Calculated properties

Calculations on K2V8O21 (potassium vanadium oxide) (space group C2/m, No. 12) with r²SCAN yield a hole effective mass along [010] of 2.7 m_0 and a hole effective mass along the a axis of 16 m_0.
With r²SCAN, we obtain for α′-Ga2S3 (space group Cc, No. 9) (remark: signs depend on the cell's orientation) an electro-optical coefficient r53 of 0.54 pm/V, an electro-optical coefficient r11 of 0.53 pm/V, an electro-optical coefficient r62 of 0.09 pm/V and an electro-optical coefficient r21 of 0.06 pm/V.
With r²SCAN, we obtain for Ti3W2B4 (titanium tungsten boride) (space group Immm, No. 71) (partner: Cu(111)) a r2SCAN work of adhesion to Cu(111) of 3.35 J m-2.
Calculations on LaPtPdIn (space group P63mc) with PBEsol+DMFT yield a largest screened d-shell local moment in the paramagnetic phase of 0.008 μ_B, a largest instantaneous d-shell magnetic moment of 0.710 μ_B and a mass enhancement m*/m of 1.004.
With r²SCAN, we obtain for the Y-Mg-Pd-Zn compound Y3Mg3PdZn2 (space group P-62m, No. 189) a free-carrier plasma frequency of 3.55 eV, a Fermi-surface rms average of vF of 3.18 ×10⁵ m/s, a resistivity–mean free path product (ρλ) of 13.6 ×10⁻¹⁶ Ω m², an ωp,min of 3.00 eV, an ωp,max of 4.45 eV and a ρλ along the most favorable axis of 8.77 ×10⁻¹⁶ Ω m².
Calculations on the Fe-Ni-Al compound FeNi4Al5 (space group P4/mmm, No. 123) with r²SCAN yield a shear modulus of 81.2 GPa, a Young's modulus E of 208 GPa, a Poisson coefficient of 0.28, a density ρ of 5.93 g/cc, a modulus of hydrostatic compression of 159 GPa and a universal anisotropic index of 1.9.
Calculations on H at an interstitial site (H_i) in Al2Ag2TeSe3 (space group C2, No. 5) with HSE06 yield a (+/-) thermodynamic transition level above the valence band edge of 1.24 eV and a (+/-) thermodynamic transition level below the conduction band edge of 0.95 eV.
With rev-vdW-DF2, we obtain for SnGeS2Se2 (space group Cm, No. 8) (+2% biaxial strain in the (100) plane) an E(ε) − E(0) of 7.099 meV/atom and a ⟨σ∥⟩ (tension positive) of 2.432 GPa.
Calculations on monolayer GeS on Ru(0001) with r2SCAN+rVV10 with HSE06 band edges (remark: the sheet didn't stay whole; this method failed a lab check: a barrier's change between two contacts, against spectra) yield an n-type Schottky barrier height of 0.79 eV and a p-type Schottky barrier height of 1.609 eV.
With r²SCAN, we obtain for As incorporated on the N sublattice (AsN) (next to 4 Ta) in ZrTa2N4 (zirconium tantalum nitride) (space group Cmcm, No. 63) (12.5% As) a lattice parameter along the a axis of 3.142 Å, a b of 10.60 Å, a cell length c of 10.21 Å, a mean dopant–neighbour distance over the 4 closest atoms of 2.595 Å and a relative variation of the volume per atom of 8.311 %.
Calculations on Sr2AuP (strontium gold phosphide) (space group P21/m, No. 11) with r2SCAN+rVV10 (remark: with spin-orbit coupling) yield a ΔE vs. competing phases of 42 meV/atom.
Calculations on Gd2W3O12 (space group C2/c) (at 300 K) with r²SCAN yield a frequency ω at which the normalized cumulative κL reaches 50% of 39 1/cm and a frequency ω at which the normalized cumulative κL reaches 90% of 244 1/cm.
With r²SCAN, we obtain for a neutral vacant In site (VIn) in cubic spinel In2ZnO4 (In-rich) an E_f (unrelaxed) of 9.78 eV and a total magnetic moment change ΔM of 1 μ_B.
With HSE06, we obtain for Zr2NbCo4Ge4 (zirconium niobium cobalt germanide) (space group Imm2, No. 44) a formation energy per atom of -0.40 eV/atom.
Calculations on the K-Na-Sn-Bi compound K3Na2SnBi3 (space group Ibca, No. 73) with r2SCAN+rVV10 yield a hull distance of 0.0 meV/atom, a cohesive energy Ec of 2.29 eV/atom, a density ρ of 4.68 g/cc and an energy of formation including the spin-orbit interaction of -0.497 eV/atom.
With AM05, we obtain for Sc6As2S (space group C2/m, No. 12) (remark: doubtful: it includes the strain energy of another functional's geometry) a formation energy per atom of -1.10 eV/atom.
Calculations on Ba3YNb2O9 (barium yttrium niobium oxide) (space group P-3m1, No. 164) with r²SCAN yield a Fermi-level density of states of 0.17 per eV per atom.
Calculations on TbIrGe2 (terbium iridium germanide) (space group Immm, No. 71) with r²SCAN yield a maximum ρλ over the transport axes of 53.1 ×10⁻¹⁶ Ω m².
Calculations on Re2O13S2 (space group Pba2, No. 32) with r2SCAN and r2SCAN+rVV10 (remark: signs depend on the cell's orientation) yield a linear electrooptic coefficient r51 (ionic term) of -5.98 pm/V, a linear electrooptic coefficient r42 (ionic term) of -4.84 pm/V, a linear electrooptic coefficient r23 (ionic term) of 0.23 pm/V, a linear electrooptic coefficient r13 (ionic term) of 0.42 pm/V and a linear electrooptic coefficient r33 (ionic term) of 1.34 pm/V.
Calculations on the Fe-Rh-Cu compound FeRh2Cu (space group P4/mmm, No. 123) with r2SCAN with spin–orbit coupling yield a MCA constant of -1.64 MJ/m³ and an E_MAE of -0.53 meV per magnetic atom.
Calculations on C11H18Cl3N2NbO2 (space group P-1, No. 2) with HSE06 yield a calculated lowest direct bandgap of 2.29 eV and a calculated band gap including spin-orbit coupling of 2.27 eV.
With r2SCAN+rVV10 shifted to the HSE06 gap, we obtain for C13H14O3S (space group P-1, No. 2) a n∞ of 1.75, an ε∞ of 3.08, a n(589 nm) of 1.80, an optical birefringence (λ → ∞) of 0.298, a birefringence at 589 nm of 0.347 and an Abbe value of 23.
With r²SCAN, we obtain for Gd4Hf3O12 (space group P-1) (at 300 K) a κ_lat of 6.8 W/(m K), a lattice thermal conductivity κ_pure of isotopically pure material of 6.8 W/(m K), a κ_lat (grain size 100 nm) of 4.1 W/(m K), a lattice thermal diffusivity of 2.8 mm²/s, a heat capacity at constant volume (Cv) of 2.44 MJ/(m³ K) and a heat-capacity-weighted phonon–phonon linewidth in per cent of frequency of 1.9.
Calculations on the La-Y-In compound La5Y2In4 (space group P2/m, No. 10) with r²SCAN yield a n(In 5s) per atom summed over filled states of 1.2, a band center ε_5s − EF of occupied In states of -5.50 eV, a n(In 5p) per atom summed over filled states of 2.2 and a band center ε_5p − EF of occupied In states of -1.60 eV.